First-principles data

At the HSE06 with spin–orbit coupling level, mobile electrons in Cu₂HgSiSe₃S (#8) shows a Seebeck coefficient at 600 K and a carrier concentration of 1e+18 cm⁻³ of -341 uV/K, a Seebeck coefficient at 600 K and a carrier concentration of 1e+19 cm⁻³ of -163 uV/K and a Seebeck coefficient at 600 K and a carrier concentration of 1e+20 cm⁻³ of -77 uV/K.

At the r²SCAN with spin–orbit coupling level, positive charge carriers (holes) in CoSbP (#14) (remark: The undoped crystal's own electrons and holes change the coefficient by 10 μV/K or more up to 10¹⁸ per cm³ at 300 K, up to 10¹⁹ at 600 K and up to 10²⁰ at 900 K, and the second set's often at heavier doping and lower temperature too. Those values hang on the gap, and on giving electrons and holes the same relaxation time. r2SCAN usually makes a gap too narrow. HSE06 gives these bands a gap of 0.28 eV) shows a Seebeck coefficient at 600 K and a carrier concentration of 1e+18 cm⁻³ of 108 uV/K, a Seebeck coefficient at 600 K and a carrier concentration of 1e+19 cm⁻³ of 177 uV/K, a Seebeck coefficient at 600 K and a carrier concentration of 1e+20 cm⁻³ of 182 uV/K and a Seebeck coefficient at 600 K and a carrier concentration of 1e+21 cm⁻³ of 78 uV/K.

At the r²SCAN with spin–orbit coupling level, positive charge carriers (holes) in copper silver sulfide (#63) (remark: The undoped crystal's own electrons and holes change the coefficient by 10 μV/K or more up to 10¹⁹ per cm³ at 600 K and up to 10²⁰ at 900 K, and the second set's often at heavier doping and lower temperature too. Those values, of which some even have their sign reversed, hang on the gap, and on giving electrons and holes the same relaxation time. r2SCAN usually makes a gap too narrow. HSE06 gives these bands a gap of 1.03 eV) shows a Seebeck coefficient at 600 K and a carrier concentration of 1e+19 cm⁻³ of 337 uV/K, a Seebeck coefficient at 600 K and a carrier concentration of 1e+20 cm⁻³ of 182 uV/K and a Seebeck coefficient at 600 K and a carrier concentration of 1e+21 cm⁻³ of 88 uV/K.

At the HSE06 with spin–orbit coupling level, mobile electrons in ordered Sr₀.₂Ca₀.₈Te (#139) shows a Seebeck coefficient at 600 K and a carrier concentration of 1e+18 cm⁻³ of -564 uV/K, a Seebeck coefficient at 600 K and a carrier concentration of 1e+19 cm⁻³ of -366 uV/K, a Seebeck coefficient at 600 K and a carrier concentration of 1e+20 cm⁻³ of -178 uV/K and a Seebeck coefficient at 600 K and a carrier concentration of 1e+21 cm⁻³ of -52 uV/K.

At the HSE06 with spin–orbit coupling level, positive charge carriers (holes) in ordered Ba₀.₈Sr₀.₂F₂ (#87) (remark: The holes are so heavy that they may hop rather than move in bands, which the calculation assumes) shows a Seebeck coefficient at 600 K and a carrier concentration of 1e+18 cm⁻³ of 888 uV/K, a Seebeck coefficient at 600 K and a carrier concentration of 1e+19 cm⁻³ of 690 uV/K, a Seebeck coefficient at 600 K and a carrier concentration of 1e+20 cm⁻³ of 491 uV/K and a Seebeck coefficient at 600 K and a carrier concentration of 1e+21 cm⁻³ of 293 uV/K.

According to HSE06 with spin–orbit coupling, holes in RbOH·H2O (Cmc21) (remark: The holes are so heavy that they may hop rather than move in bands, which the calculation assumes) has a Seebeck coefficient at 600 K and a carrier concentration of 1e+18 cm⁻³ of 903 uV/K, a Seebeck coefficient at 600 K and a carrier concentration of 1e+19 cm⁻³ of 705 uV/K, a Seebeck coefficient at 600 K and a carrier concentration of 1e+20 cm⁻³ of 506 uV/K and a Seebeck coefficient at 600 K and a carrier concentration of 1e+21 cm⁻³ of 308 uV/K.

According to r²SCAN with spin–orbit coupling, mobile electrons in ErSCl (#59) has a Seebeck coefficient at 600 K and a carrier concentration of 1e+18 cm⁻³ of -693 uV/K, a Seebeck coefficient at 600 K and a carrier concentration of 1e+19 cm⁻³ of -496 uV/K, a Seebeck coefficient at 600 K and a carrier concentration of 1e+20 cm⁻³ of -306 uV/K and a Seebeck coefficient at 600 K and a carrier concentration of 1e+21 cm⁻³ of -144 uV/K.

At the r²SCAN with spin–orbit coupling level, mobile electrons in Rb₂PtC₂ (#164) (remark: The undoped crystal's own electrons and holes change the coefficient by 10 μV/K or more up to 10¹⁹ per cm³ at 900 K, and the second set's often at heavier doping and lower temperature too. Those values hang on the gap, and on giving electrons and holes the same relaxation time. r2SCAN usually makes a gap too narrow. HSE06 gives these bands a gap of 1.49 eV) shows a Seebeck coefficient at 600 K and a carrier concentration of 1e+18 cm⁻³ of -590 uV/K, a Seebeck coefficient at 600 K and a carrier concentration of 1e+19 cm⁻³ of -393 uV/K, a Seebeck coefficient at 600 K and a carrier concentration of 1e+20 cm⁻³ of -206 uV/K and a Seebeck coefficient at 600 K and a carrier concentration of 1e+21 cm⁻³ of -66 uV/K.

According to HSE06 with spin–orbit coupling, positive charge carriers (holes) in Cd₃Te₂Se (#9) has a Seebeck coefficient at 600 K and a carrier concentration of 1e+18 cm⁻³ of 575 uV/K, a Seebeck coefficient at 600 K and a carrier concentration of 1e+19 cm⁻³ of 379 uV/K, a Seebeck coefficient at 600 K and a carrier concentration of 1e+20 cm⁻³ of 195 uV/K and a Seebeck coefficient at 600 K and a carrier concentration of 1e+21 cm⁻³ of 64 uV/K.

At the HSE06 with spin–orbit coupling level, mobile electrons in boron nitride (#216) shows a Seebeck coefficient at 600 K and a carrier concentration of 1e+18 cm⁻³ of -563 uV/K, a Seebeck coefficient at 600 K and a carrier concentration of 1e+19 cm⁻³ of -366 uV/K, a Seebeck coefficient at 600 K and a carrier concentration of 1e+20 cm⁻³ of -179 uV/K and a Seebeck coefficient at 600 K and a carrier concentration of 1e+21 cm⁻³ of -52 uV/K.

According to HSE06 with spin–orbit coupling, mobile electrons in SnAs₄Te₇ (#164) has a Seebeck coefficient at 600 K and a carrier concentration of 1e+19 cm⁻³ of -82 uV/K and a Seebeck coefficient at 600 K and a carrier concentration of 1e+20 cm⁻³ of -122 uV/K.

According to r²SCAN with spin–orbit coupling, mobile electrons in Sb₈Te₉ (#166) (remark: The undoped crystal's own electrons and holes change the coefficient by 10 μV/K or more up to 10¹⁹ per cm³ at 300 K, up to 10²⁰ at 600 K and up to 10²⁰ at 900 K, and the second set's often at heavier doping and lower temperature too. Those values, of which some even have their sign reversed, hang on the overlap, and on giving electrons and holes the same relaxation time. r2SCAN can close a real gap. HSE06 gives these bands no gap) has a Seebeck coefficient at 600 K and a carrier concentration of 1e+18 cm⁻³ of 22 uV/K and a Seebeck coefficient at 600 K and a carrier concentration of 1e+20 cm⁻³ of -72 uV/K.

According to HSE06 with spin–orbit coupling, mobile electrons in half-Heusler ScAuSn has a Seebeck coefficient at 600 K and a carrier concentration of 1e+18 cm⁻³ of -39 uV/K, a Seebeck coefficient at 600 K and a carrier concentration of 1e+19 cm⁻³ of -114 uV/K, a Seebeck coefficient at 600 K and a carrier concentration of 1e+20 cm⁻³ of -216 uV/K and a Seebeck coefficient at 600 K and a carrier concentration of 1e+21 cm⁻³ of -76 uV/K.

At the r²SCAN with spin–orbit coupling level, positive charge carriers (holes) in LaBiOSe₂ (#129) (remark: The undoped crystal's own electrons and holes change the coefficient by 10 μV/K or more up to 10¹⁹ per cm³ at 600 K and up to 10²⁰ at 900 K, and the second set's often at heavier doping and lower temperature too. Those values, of which some even have their sign reversed, hang on the gap, and on giving electrons and holes the same relaxation time. r2SCAN usually makes a gap too narrow. HSE06 gives these bands a gap of 0.44 eV) shows a Seebeck coefficient at 600 K and a carrier concentration of 1e+18 cm⁻³ of -83 uV/K, a Seebeck coefficient at 600 K and a carrier concentration of 1e+19 cm⁻³ of 259 uV/K, a Seebeck coefficient at 600 K and a carrier concentration of 1e+20 cm⁻³ of 189 uV/K and a Seebeck coefficient at 600 K and a carrier concentration of 1e+21 cm⁻³ of 94 uV/K.

At the r²SCAN with spin–orbit coupling level, mobile electrons in molybdite (molybdic oxide) shows a Seebeck coefficient at 600 K and a carrier concentration of 1e+18 cm⁻³ of -690 uV/K, a Seebeck coefficient at 600 K and a carrier concentration of 1e+19 cm⁻³ of -492 uV/K, a Seebeck coefficient at 600 K and a carrier concentration of 1e+20 cm⁻³ of -296 uV/K and a Seebeck coefficient at 600 K and a carrier concentration of 1e+21 cm⁻³ of -116 uV/K.

According to HSE06 with spin–orbit coupling, positive charge carriers (holes) in SrP (#189) has a Seebeck coefficient at 600 K and a carrier concentration of 1e+18 cm⁻³ of 580 uV/K, a Seebeck coefficient at 600 K and a carrier concentration of 1e+19 cm⁻³ of 384 uV/K, a Seebeck coefficient at 600 K and a carrier concentration of 1e+20 cm⁻³ of 199 uV/K and a Seebeck coefficient at 600 K and a carrier concentration of 1e+21 cm⁻³ of 63 uV/K.

At the r²SCAN with spin–orbit coupling level, mobile electrons in Ba₂YInO₅ (#36) shows a Seebeck coefficient at 600 K and a carrier concentration of 1e+18 cm⁻³ of -473 uV/K, a Seebeck coefficient at 600 K and a carrier concentration of 1e+19 cm⁻³ of -279 uV/K and a Seebeck coefficient at 600 K and a carrier concentration of 1e+20 cm⁻³ of -112 uV/K.

According to r²SCAN with spin–orbit coupling, holes in Mg6GeO8 (Fm-3m) has a Seebeck coefficient at 600 K and a carrier concentration of 1e+18 cm⁻³ of 859 uV/K, a Seebeck coefficient at 600 K and a carrier concentration of 1e+19 cm⁻³ of 661 uV/K, a Seebeck coefficient at 600 K and a carrier concentration of 1e+20 cm⁻³ of 463 uV/K and a Seebeck coefficient at 600 K and a carrier concentration of 1e+21 cm⁻³ of 265 uV/K.

At the r²SCAN with spin–orbit coupling level, positive charge carriers (holes) in silicon(IV) selenide (#140) shows a Seebeck coefficient at 600 K and a carrier concentration of 1e+18 cm⁻³ of 648 uV/K, a Seebeck coefficient at 600 K and a carrier concentration of 1e+19 cm⁻³ of 450 uV/K, a Seebeck coefficient at 600 K and a carrier concentration of 1e+20 cm⁻³ of 258 uV/K and a Seebeck coefficient at 600 K and a carrier concentration of 1e+21 cm⁻³ of 104 uV/K.

According to r²SCAN with spin–orbit coupling, mobile electrons in ordered W₀.₅Mo₀.₅Se₂ (#187) (remark: The undoped crystal's own electrons and holes change the coefficient by 10 μV/K or more up to 10¹⁸ per cm³ at 900 K, and the second set's often at heavier doping and lower temperature too. Those values hang on the gap, and on giving electrons and holes the same relaxation time. r2SCAN usually makes a gap too narrow. HSE06 gives these bands a gap of 1.27 eV) has a Seebeck coefficient at 600 K and a carrier concentration of 1e+18 cm⁻³ of -698 uV/K, a Seebeck coefficient at 600 K and a carrier concentration of 1e+19 cm⁻³ of -500 uV/K, a Seebeck coefficient at 600 K and a carrier concentration of 1e+20 cm⁻³ of -305 uV/K and a Seebeck coefficient at 600 K and a carrier concentration of 1e+21 cm⁻³ of -126 uV/K.

At the HSE06 with spin–orbit coupling level, positive charge carriers (holes) in ScGaO₃ (#148) shows a Seebeck coefficient at 600 K and a carrier concentration of 1e+18 cm⁻³ of 852 uV/K, a Seebeck coefficient at 600 K and a carrier concentration of 1e+19 cm⁻³ of 654 uV/K, a Seebeck coefficient at 600 K and a carrier concentration of 1e+20 cm⁻³ of 456 uV/K and a Seebeck coefficient at 600 K and a carrier concentration of 1e+21 cm⁻³ of 259 uV/K.

At the HSE06 with spin–orbit coupling level, positive charge carriers (holes) in scandium triiodide (#148) shows a Seebeck coefficient at 600 K and a carrier concentration of 1e+18 cm⁻³ of 629 uV/K, a Seebeck coefficient at 600 K and a carrier concentration of 1e+19 cm⁻³ of 431 uV/K, a Seebeck coefficient at 600 K and a carrier concentration of 1e+20 cm⁻³ of 238 uV/K and a Seebeck coefficient at 600 K and a carrier concentration of 1e+21 cm⁻³ of 77 uV/K.

At the HSE06 with spin–orbit coupling level, mobile electrons in ScRhSi₂ (#62) shows a Seebeck coefficient at 600 K and a carrier concentration of 1e+18 cm⁻³ of 3 uV/K, a Seebeck coefficient at 600 K and a carrier concentration of 1e+19 cm⁻³ of 3 uV/K, a Seebeck coefficient at 600 K and a carrier concentration of 1e+20 cm⁻³ of 3 uV/K and a Seebeck coefficient at 600 K and a carrier concentration of 1e+21 cm⁻³ of 4 uV/K.

At the r²SCAN with spin–orbit coupling level, holes in BiMg2VO6 (Cmcm) shows a Seebeck coefficient at 600 K and a carrier concentration of 1e+18 cm⁻³ of 750 uV/K, a Seebeck coefficient at 600 K and a carrier concentration of 1e+19 cm⁻³ of 551 uV/K, a Seebeck coefficient at 600 K and a carrier concentration of 1e+20 cm⁻³ of 353 uV/K and a Seebeck coefficient at 600 K and a carrier concentration of 1e+21 cm⁻³ of 161 uV/K.

At the HSE06 with spin–orbit coupling level, electrons in In(TeO3)F (P21/c) shows a Seebeck coefficient at 600 K and a carrier concentration of 1e+18 cm⁻³ of -676 uV/K, a Seebeck coefficient at 600 K and a carrier concentration of 1e+19 cm⁻³ of -478 uV/K, a Seebeck coefficient at 600 K and a carrier concentration of 1e+20 cm⁻³ of -282 uV/K and a Seebeck coefficient at 600 K and a carrier concentration of 1e+21 cm⁻³ of -102 uV/K.

At the HSE06 with spin–orbit coupling level, mobile electrons in NaCaIrH₆ (#216) shows a Seebeck coefficient at 600 K and a carrier concentration of 1e+18 cm⁻³ of -596 uV/K, a Seebeck coefficient at 600 K and a carrier concentration of 1e+19 cm⁻³ of -398 uV/K, a Seebeck coefficient at 600 K and a carrier concentration of 1e+20 cm⁻³ of -208 uV/K and a Seebeck coefficient at 600 K and a carrier concentration of 1e+21 cm⁻³ of -66 uV/K.

At the r²SCAN with spin–orbit coupling level, mobile electrons in CsIOF₄ (#62) (remark: The electrons are so heavy that they may hop rather than move in bands, which the calculation assumes) shows a Seebeck coefficient at 600 K and a carrier concentration of 1e+18 cm⁻³ of -763 uV/K, a Seebeck coefficient at 600 K and a carrier concentration of 1e+19 cm⁻³ of -565 uV/K, a Seebeck coefficient at 600 K and a carrier concentration of 1e+20 cm⁻³ of -366 uV/K and a Seebeck coefficient at 600 K and a carrier concentration of 1e+21 cm⁻³ of -164 uV/K.

According to HSE06 with spin–orbit coupling, positive charge carriers (holes) in Sr₄Bi₂O (#11) has a Seebeck coefficient at 600 K and a carrier concentration of 1e+18 cm⁻³ of -32 uV/K, a Seebeck coefficient at 600 K and a carrier concentration of 1e+19 cm⁻³ of 243 uV/K, a Seebeck coefficient at 600 K and a carrier concentration of 1e+20 cm⁻³ of 145 uV/K and a Seebeck coefficient at 600 K and a carrier concentration of 1e+21 cm⁻³ of 47 uV/K.

According to r²SCAN with spin–orbit coupling, mobile electrons in vacancy-ordered double perovskite Cs₂PdI₆ (remark: The undoped crystal's own electrons and holes change the coefficient by 10 μV/K or more up to 10¹⁹ per cm³ at 300 K, up to 10²⁰ at 600 K and up to 10²⁰ at 900 K, and the second set's often at heavier doping and lower temperature too. Those values hang on the gap, and on giving electrons and holes the same relaxation time. r2SCAN usually makes a gap too narrow. HSE06 gives these bands a gap of 0.40 eV) has a Seebeck coefficient at 600 K and a carrier concentration of 1e+18 cm⁻³ of -70 uV/K, a Seebeck coefficient at 600 K and a carrier concentration of 1e+19 cm⁻³ of -77 uV/K, a Seebeck coefficient at 600 K and a carrier concentration of 1e+20 cm⁻³ of -117 uV/K and a Seebeck coefficient at 600 K and a carrier concentration of 1e+21 cm⁻³ of -44 uV/K.

According to HSE06 with spin–orbit coupling, mobile electrons in AlSiSe₃ (#162) has a Seebeck coefficient at 600 K and a carrier concentration of 1e+18 cm⁻³ of -382 uV/K, a Seebeck coefficient at 600 K and a carrier concentration of 1e+19 cm⁻³ of -203 uV/K, a Seebeck coefficient at 600 K and a carrier concentration of 1e+20 cm⁻³ of -129 uV/K and a Seebeck coefficient at 600 K and a carrier concentration of 1e+21 cm⁻³ of -96 uV/K.

According to r²SCAN with spin–orbit coupling, holes in Sr4Ti3O10 (I4/mmm) has a Seebeck coefficient at 600 K and a carrier concentration of 1e+18 cm⁻³ of 798 uV/K, a Seebeck coefficient at 600 K and a carrier concentration of 1e+19 cm⁻³ of 600 uV/K, a Seebeck coefficient at 600 K and a carrier concentration of 1e+20 cm⁻³ of 403 uV/K and a Seebeck coefficient at 600 K and a carrier concentration of 1e+21 cm⁻³ of 212 uV/K.

According to HSE06 with spin–orbit coupling, mobile electrons in SrTeSe₂ (#6) has a Seebeck coefficient at 600 K and a carrier concentration of 1e+18 cm⁻³ of -462 uV/K, a Seebeck coefficient at 600 K and a carrier concentration of 1e+19 cm⁻³ of -275 uV/K, a Seebeck coefficient at 600 K and a carrier concentration of 1e+20 cm⁻³ of -134 uV/K and a Seebeck coefficient at 600 K and a carrier concentration of 1e+21 cm⁻³ of -60 uV/K.